First-principles data

crystal & symmetry & method & result \\
\hline
L12 Ni3Al & - & r2SCAN meta-GGA & unit cell volume 43.84 Å³; number of formula units Z 1 \\
ordered Mg0.5Hg0.5Se & I-42d, #122 & r2SCAN meta-GGA & unit cell volume (16 atoms) 445.1 Å³ \\
Pd5InSb & P4/mmm, #123 & r²SCAN+rVV10 & unit cell volume 119.4 Å³; number of formula units Z 1 \\
AgCu2Al4 & Fmm2, #42 & DFT (PBEsol) & unit cell volume 408.4 Å³; number of atoms in the cell 28 \\
La3Ga3Al2SnO14 & P321 & r2SCAN meta-GGA & unit cell volume 302.2 Å³; number of atoms in the cell 23 \\
CaZrS3 & Pnma, #62 & MACE-MPA-0 (machine-learned potential) & unit cell volume 443.7 Å³; number of atoms in the cell 20 \\
SrLa2TiO6 & C2/m, #12 & r2SCAN meta-GGA & unit cell volume 291.4 Å³; number of atoms in the cell 20; volume per atom 14.57 Å³ \\
Al2ZnO4 & R3m & MACE-MPA-0 (machine-learned potential) & unit cell volume (hexagonal axes) 211.6 Å³; number of atoms in the cell 21 \\
Hf3B4 & Immm, #71 & PET-OMat-S (machine-learned potential) & unit cell volume (14 atoms) 163.0 Å³ \\
K2BiSbS2Se2 & Cm, #8 & PET-MAD-S 1.6 (machine-learned potential) & unit cell volume 947.2 Å³; number of atoms in the cell 32 \\
zinc-blende GaN & F-43m & CHGNet 0.3.0 (machine-learned potential) & unit cell volume (8 atoms) 93.32 Å³ \\
KH2PO4 & P21/c, #14 & r2SCAN meta-GGA & unit cell volume (Z = 4) 385.3 Å³ \\